Simulation summary

| formula | symmetry | system | functional | remark | energy of formation [eV per atom] | experiment |
|---|---|---|---|---|---|---|
| Ta4AlC3 | P63/mmc | - | revTPSS | - | -0.66 | - |
| Rh2CoAl3 | Cmmm | - | LDA | doubtful: it includes the strain energy of another functional's geometry | -0.95 | - |
| FePd6Zn5 | C2/m, monoclinic | - | PET-OMat-S (machine-learned potential) | - | -0.47 | - |
| AuLaOS2 | P21, monoclinic | - | r2SCAN+D3(BJ) | doubtful: it includes the strain energy of another functional's geometry | -1.52 | - |
| AlF6NaTl2 | Fm-3m, cubic | - | BLYP | - | -2.95 | - |
| CSc3Si | Pm-3m, cubic | - | HSE06 | doubtful: it includes the strain energy of another functional's geometry | -0.79 | - |
| CoGeMn4 | Cmmm, orthorhombic | - | r²SCAN | - | -0.16 | - |
| Mn2NiO8 | P-3, trigonal | nanosheet, 1L nanosheet | r2SCAN+rVV10 | - | -1.16 | - |
| HfZr2Ru3 | P4/mmm | - | r²SCAN | - | -0.77 | - |
| AlCo5 | Cmmm, orthorhombic | - | LDA | doubtful: it includes the strain energy of another functional's geometry | -0.11 | - |
| Ir2WO6 | P321 | - | B3LYP | - | -1.43 | - |
| Al4GaInN6 | P3m1, trigonal | - | r²SCAN | - | -1.14 | - |
| 6H-B phase of Ba3NiO9Sb2 | - | - | HSE06, corrected for spin-orbit coupling | - | -2.12 | - |
| AsCuNU | P4/nmm, tetragonal | - | r²SCAN | - | -1.07 | - |
| Cl6CuNiTl2 | I4/mmm, tetragonal | - | r2SCAN+U | - | -0.98 | - |
| LaAgTe2 | P3m1 | - | r²SCAN | - | -1.19 | - |
| ScAgGa2 | Cmcm | - | r²SCAN | - | -0.41 | - |
| Cd4PbS5 | R3m, rhombohedral | - | r²SCAN | - | -0.71 | - |
| CuPt2Ta | Pmmn, orthorhombic | - | r²SCAN | - | -0.64 | - |
| Cr3Si | Pm-3n, cubic | - | MS1 | doubtful: it includes the strain energy of another functional's geometry | -0.09 | formation enthalpy -30 kcal/mol (298 K) |
| CSnTi2 | R-3m, rhombohedral | - | r²SCAN | - | -0.75 | - |
| RbTl2TaBr8 | P2/m | - | r2SCAN+rVV10 | - | -1.13 | - |
| Al3B3As4Sb2 | P3m1 | - | r²SCAN | - | 0.04 | - |
| jadeite (NaAlSi2O6) | C2/c | - | r²SCAN | - | -3.01 | formation enthalpy -3029.9 kJ/mol (jadeite, 298 K) |